First-principles data

AuSn₂ (C2/c, #15) was studied in DFT-PBEsol, where its unit-cell volume (Z = 4) equals 278.3 Å³.
Al₄Ga₂InP₇ (Imm2, #44) was studied in PET-OMAD-S (machine-learned potential), where its conventional cell volume equals 588.4 Å³ and its number of formula units Z equals 2.
Within DFT-PBEsol, L12-ordered Fe₃Pt is found to have a volume of the conventional unit cell (Z = 1) of 47.84 Å³.
Within DFT-r2SCAN, KV3Te3 (P-1) is found to have a cell volume V (Z = 2) of 377.0 Å³.
Within DFT-r2SCAN, CCsFO₂ (P2₁/m, #11) is found to have a volume of the conventional unit cell (Z = 2) of 217.4 Å³ and a volume per atom of 21.74 Å³.
Within DFT-r2SCAN, Pt₅Rh₂ (C2/m, #12) is found to have a unit-cell volume (Z = 2) of 209.2 Å³.
AlLi₂Pd (F-43m, #216) was studied in DFT-PBEsol, where its volume of the unit cell (Z = 4) equals 219.8 Å³.
hexagonal TeZn (P6₃mc, #186) was studied in DFT-HSE06, where its unit cell volume equals 116.3 Å³, its number of formula units Z equals 2 and its volume per atom equals 29.07 Å³.